First-principles data

crystal; space group; method; result
GaYBa₂O₅; P2₁/c, monoclinic; r2SCAN meta-GGA; "barium 5p occupation number per atom 5.9; occupied Ba 5p band centre relative to the VBM -10.59 eV; yttrium 4d occupation number per atom 1.3; occupied Y 4d band centre relative to the VBM -1.78 eV; gallium 4s occupation number per atom 0.5; occupied Ga 4s band centre relative to the VBM -4.71 eV"
AlGa₃Au₄Ca₂; P4̄m2, tetragonal; r2SCAN meta-GGA; "aluminum 3p occupation number per atom 2.4; aluminum 3p band centre (filled states only, Fermi level at zero) -3.36 eV"
PtOsNb₆; Pm3̄, cubic; r2SCAN meta-GGA; "niobium 4d occupation number per atom 4.2; niobium 4d band centre (filled states only, Fermi level at zero) -2.31 eV; osmium 5d occupation number per atom 6.8; osmium 5d band centre (filled states only, Fermi level at zero) -2.88 eV; platinum 5d occupation number per atom 8.7; platinum 5d band centre (filled states only, Fermi level at zero) -4.39 eV"
Na4AgTeO6; C2/c; r2SCAN meta-GGA; "silver 4d occupation number per atom 9.5; occupied Ag 4d band centre relative to the VBM -3.56 eV; tellurium 5s occupation number per atom 0.7; occupied Te 5s band centre relative to the VBM -9.66 eV; tellurium 5p occupation number per atom 1.3; occupied Te 5p band centre relative to the VBM -5.65 eV"
Ir₄NbLa₂Ge₃; P4̄m2, tetragonal; r2SCAN meta-GGA; "lanthanum 5d occupation number per atom 2.2; lanthanum 5d band centre (filled states only, Fermi level at zero) -2.70 eV; lanthanum 4f occupation number per atom 0.2; lanthanum 4f band centre (filled states only, Fermi level at zero) -2.05 eV; niobium 4d occupation number per atom 4.2; niobium 4d band centre (filled states only, Fermi level at zero) -2.81 eV"
uranyl metavanadate; Pnma, orthorhombic; r2SCAN meta-GGA; "oxygen 2p occupation number per atom 4.6; occupied O 2p band centre relative to the VBM -2.21 eV"
AuMgP; P3m1, trigonal; r2SCAN meta-GGA; "gold 5d occupation number per atom 9.5; gold 5d band centre (filled states only, Fermi level at zero) -5.24 eV; phosphorus 3p occupation number per atom 4.4; phosphorus 3p band centre (filled states only, Fermi level at zero) -3.73 eV"
InAu₂BaS₄; I222, orthorhombic; r²SCAN+rVV10; "indium 5p occupation number per atom 1.6; sulfur 3p occupation number per atom 4.8; sulfur 3p band centre (filled states only, Fermi level at zero) -2.76 eV"
Tl2LaInCl6; P21/c; r²SCAN+rVV10; "indium 5s occupation number per atom 1.9; occupied In 5s band centre relative to the VBM -1.77 eV; indium 5p occupation number per atom 0.8; chlorine 3p occupation number per atom 5.4; occupied Cl 3p band centre relative to the VBM -2.46 eV"
Zr₃PbBa₄O₁₂; Im3̄m, cubic; r2SCAN meta-GGA; "zirconium 4d occupation number per atom 1.9; occupied Zr 4d band centre relative to the VBM -2.61 eV; oxygen 2p occupation number per atom 5.1; occupied O 2p band centre relative to the VBM -1.59 eV"
UPb₂K₂Se₆; C2/m, monoclinic; r²SCAN+rVV10; "uranium 5f occupation number per atom 2.8; occupied U 5f band centre relative to the VBM -0.97 eV; selenium 4p occupation number per atom 4.5; occupied Se 4p band centre relative to the VBM -1.63 eV"
RuMnMg₂As₂; Ibam, orthorhombic; r2SCAN meta-GGA; "arsenic 4p occupation number per atom 4.3; arsenic 4p band centre (filled states only, Fermi level at zero) -4.27 eV"
AlAg₂GeTe₄; Pmn2₁, orthorhombic; r²SCAN+rVV10; "tellurium 5s occupation number per atom 1.7; tellurium 5s band centre (filled states only, Fermi level at zero) -11.76 eV; tellurium 5p occupation number per atom 4.4; tellurium 5p band centre (filled states only, Fermi level at zero) -3.15 eV"
KCoVS3; P21/m; r2SCAN meta-GGA; "sulfur 3p occupation number per atom 4.8; sulfur 3p band centre (filled states only, Fermi level at zero) -3.58 eV"
C15H15F3O; P21; r²SCAN+rVV10; "carbon 2p occupation number per atom 2.7; occupied C 2p band centre relative to the VBM -4.87 eV; hydrogen 1s occupation number per atom 0.7; occupied H 1s band centre relative to the VBM -5.43 eV; oxygen 2p occupation number per atom 4.3; occupied O 2p band centre relative to the VBM -4.78 eV"
In₅NiY; P4/mmm, tetragonal; r2SCAN meta-GGA; "yttrium 4d occupation number per atom 2.4; yttrium 4d band centre (filled states only, Fermi level at zero) -2.52 eV; nickel 3d occupation number per atom 8.9; nickel 3d band centre (filled states only, Fermi level at zero) -2.07 eV; indium 5s occupation number per atom 1.1; indium 5s band centre (filled states only, Fermi level at zero) -5.93 eV"
ZnAuNb; I4mm, tetragonal; r2SCAN meta-GGA; "niobium 4d occupation number per atom 4.6; niobium 4d band centre (filled states only, Fermi level at zero) -2.03 eV; gold 5d occupation number per atom 9.6; gold 5d band centre (filled states only, Fermi level at zero) -5.14 eV; zinc 3d occupation number per atom 9.9; zinc 3d band centre (filled states only, Fermi level at zero) -7.44 eV"
Sn₂NiLa₂; C2/m, monoclinic; r2SCAN meta-GGA; "tin 5s occupation number per atom 1.3; tin 5s band centre (filled states only, Fermi level at zero) -7.44 eV; tin 5p occupation number per atom 2.9; tin 5p band centre (filled states only, Fermi level at zero) -2.13 eV"
C₁₅H₁₃N₃O₅; P1̄, triclinic; r²SCAN+rVV10; "nitrogen 2p occupation number per atom 2.8; occupied N 2p band centre relative to the VBM -5.81 eV"
Fe₂MgBiO₆; R3, rhombohedral; r²SCAN+U; "oxygen 2p occupation number per atom 5.1; oxygen 2p band centre (filled states only, Fermi level at zero) -3.44 eV"
Sn₆Bi₂Se₉; Cmcm, orthorhombic; r²SCAN+rVV10; "bismuth 6s occupation number per atom 2.0; occupied Bi 6s band centre relative to the VBM -11.06 eV; bismuth 6p occupation number per atom 2.4; tin 5s occupation number per atom 1.9; occupied Sn 5s band centre relative to the VBM -6.16 eV; tin 5p occupation number per atom 1.7"
In₂Pd₅Y; I4/mmm, tetragonal; r2SCAN meta-GGA; "indium 5p occupation number per atom 2.1; indium 5p band centre (filled states only, Fermi level at zero) -3.85 eV"
TiDySi; P4/nmm, tetragonal; r2SCAN meta-GGA; "dysprosium 5d occupation number per atom 2.2; dysprosium 5d band centre (filled states only, Fermi level at zero) -1.79 eV; titanium 3d occupation number per atom 2.9; titanium 3d band centre (filled states only, Fermi level at zero) -1.34 eV; silicon 3p occupation number per atom 3.2; silicon 3p band centre (filled states only, Fermi level at zero) -2.31 eV"
Sn₂PaK₃Te₆; C2/m, monoclinic; r²SCAN+rVV10; "potassium 3p occupation number per atom 6.0; occupied K 3p band centre relative to the VBM -14.12 eV; protactinium 6d occupation number per atom 2.9; protactinium 5f occupation number per atom 1.7; occupied Pa 5f band centre relative to the VBM -1.07 eV; tin 5s occupation number per atom 1.9"
C12H10O2S2; P21/c; r²SCAN+rVV10; "sulfur 3p occupation number per atom 3.6; occupied S 3p band centre relative to the VBM -3.11 eV"
AlGa₅La₂; Amm2, orthorhombic; r2SCAN meta-GGA; "gallium 4p occupation number per atom 2.0; gallium 4p band centre (filled states only, Fermi level at zero) -3.00 eV; aluminum 3p occupation number per atom 1.9; aluminum 3p band centre (filled states only, Fermi level at zero) -3.20 eV"
Al₃RhY₄; Pmm2, orthorhombic; r2SCAN meta-GGA; "yttrium 4d occupation number per atom 2.0; yttrium 4d band centre (filled states only, Fermi level at zero) -1.63 eV; rhodium 4d occupation number per atom 8.4; rhodium 4d band centre (filled states only, Fermi level at zero) -2.42 eV; aluminum 3p occupation number per atom 2.3; aluminum 3p band centre (filled states only, Fermi level at zero) -2.00 eV"
Pt₁₂Ni₃W; P4/mmm, tetragonal; r2SCAN meta-GGA; "tungsten 5d occupation number per atom 4.8; tungsten 5d band centre (filled states only, Fermi level at zero) -4.12 eV; nickel 3d occupation number per atom 8.7; nickel 3d band centre (filled states only, Fermi level at zero) -1.94 eV; platinum 5d occupation number per atom 8.9; platinum 5d band centre (filled states only, Fermi level at zero) -3.77 eV"
In₂ZnCo₃; P4/mmm, tetragonal; r2SCAN meta-GGA; "cobalt 3d occupation number per atom 8.0; cobalt 3d band centre (filled states only, Fermi level at zero) -1.90 eV; zinc 3d occupation number per atom 10; zinc 3d band centre (filled states only, Fermi level at zero) -7.26 eV; indium 5s occupation number per atom 1.1; indium 5s band centre (filled states only, Fermi level at zero) -6.72 eV"
Pd₃Ba₂As; Pmm2, orthorhombic; r2SCAN meta-GGA; "barium 5p occupation number per atom 6.0; barium 5p band centre (filled states only, Fermi level at zero) -13.37 eV; palladium 4d occupation number per atom 9.5; palladium 4d band centre (filled states only, Fermi level at zero) -2.52 eV; arsenic 4s occupation number per atom 1.7; arsenic 4s band centre (filled states only, Fermi level at zero) -10.74 eV"
ZrHf₂B₆; P6/mmm, hexagonal; r2SCAN meta-GGA; "hafnium 5d occupation number per atom 3.0; hafnium 5d band centre (filled states only, Fermi level at zero) -4.21 eV; zirconium 4d occupation number per atom 3.0; zirconium 4d band centre (filled states only, Fermi level at zero) -4.00 eV; boron 2p occupation number per atom 2.5; boron 2p band centre (filled states only, Fermi level at zero) -5.21 eV"
In₃ScF₆; Fmmm, orthorhombic; r2SCAN meta-GGA; "scandium 3d occupation number per atom 1.0; occupied Sc 3d band centre relative to the VBM -4.85 eV; indium 5s occupation number per atom 1.7; occupied In 5s band centre relative to the VBM -1.93 eV; indium 5p occupation number per atom 0.5; occupied In 5p band centre relative to the VBM -3.81 eV"